Formula  Space group  System  Method  Remark  Result
SrLaMgTaO6  Pc  point defect N_O, 2a (0.5, 0.03, 0.71), allowed μ_i giving the lowest defect ΔH_f  r2SCAN with HSE06 band edges  further charges may be stable  formation energy with Fermi level at valence band top (charge +3) -2.35 eV; formation energy with Fermi level at valence band top (charge +2) -1.27 eV; formation energy with Fermi level at valence band top (charge 0) 2.15 eV; formation energy with Fermi level at valence band top (charge -1) 4.24 eV
ordered Sn0.75Ge0.25O2  Immm  point defect Cl_O, Wyck. 4h, x/a = 0, y/b = 0.2, z/c = 0.5, allowed chemical potentials that minimize the defect's E_f  r2SCAN with HSE06 band edges  further charges may be stable  formation energy with Fermi level at valence band top (charge 0) 2.63 eV
Bi6TeO12  R-3  interstitial Bi, in the growth that favours it most  r2SCAN+rVV10 with HSE06 band edges  further charges may be stable  formation energy with Fermi level at valence band top (charge +1) 2.48 eV
Cu2ZnSiS4  Pmn21  Mn on Zn's site, in the growth that favours it most  r2SCAN with HSE06 band edges  -  formation energy with Fermi level at valence band top (charge -1) 2.55 eV
rutile TiO2  P42/mnm  Cl on O's site, in the growth that favours it most  r2SCAN with HSE06 band edges  further charges may be stable  formation energy with Fermi level at valence band top (charge 0) 2.33 eV
Ag2InAlSe4  I-4  Se vacancy, in the growth that favours it most  r2SCAN+rVV10 with HSE06 band edges  -  formation energy with Fermi level at valence band top (charge +2) 1.05 eV; formation energy with Fermi level at valence band top (charge 0) 1.85 eV; formation energy with Fermi level at valence band top (charge -1) 3.35 eV; formation energy with Fermi level at valence band top (charge -2) 5.24 eV
K-phase YSiO2N  C2/c  point defect S_N, 8f position, fractional coordinates 0.1, 0.34, 0.12, synthesis conditions most favouring the defect  r2SCAN with HSE06 band edges  further charges may be stable; By its imaginary polar vibration the perfect crystal would distort at 0 K, and these numbers are for the undistorted form  formation energy with Fermi level at valence band top (charge 0) 4.44 eV; formation energy with Fermi level at valence band top (charge -1) 8.23 eV; formation energy with Fermi level at valence band top (charge -2) 13.24 eV; formation energy with Fermi level at valence band top (charge -3) 18.07 eV
Ag2SnTe2S  Cmc2_1  point defect H_i, under the most favorable growth conditions for the defect  r2SCAN+rVV10 with HSE06 band edges  further charges may be stable  formation energy with Fermi level at valence band top (charge +1) 1.07 eV; formation energy with Fermi level at valence band top (charge 0) 1.54 eV; formation energy with Fermi level at valence band top (charge -1) 1.91 eV